MnRh2Al3 (space group P4/mmm), +1% biaxial strain in the (110) plane
functional: r2SCAN
density of states within about 0.2 eV of the Fermi energy: 0.274 states/eV per atom
spin polarization near EF: -2.87 %
highest spin magnetic moment among all atomic sites: 3.062 μ_B
strain energy Es: 2.549 meV atom⁻¹
avg. in-plane stress (+ = tension): 2.879 GPa

Ru4RhGa5 (space group P4/mmm)
functional: r2SCAN
dip position in the reflection spectrum: 620 nm
reflectivity at the bottom of the spectral dip: 32 %

Nb2Fe (space group I4/mmm)
functional: LDA
ΔHf: 0.0 eV per atom

Ba3In2As3P (space group C2), external pressure of 4 GPa
functional: r2SCAN
remark: without LO-TO splitting
highest optical phonon frequency at Γ: 326 cm⁻¹